{"compound": "CuIn₃S₅", "space_group": "C222", "method": "a calculation of effective masses (r2SCAN on HSE06+D3's structure, without spin-orbit coupling)", "m_h* along the lightest direction [m_0]": 1.04, "VB1–VB2 splitting at the VBM [eV]": 0.00, "smallest vertical gap to the next band up among states near the conduction band edge [eV]": 1.32, "minimum energy spacing between the highest and second-highest valence bands near the band edge [eV]": 0.00, "absolute CBM offset between spin channels [eV]": 0.00, "magnitude of the exchange splitting of the valence band edge [eV]": 0.00}
{"compound": "GeSb₃Te₅I", "space_group": "R3m", "method": "r2SCAN+D4", "mass density [g/cc]": 6.05}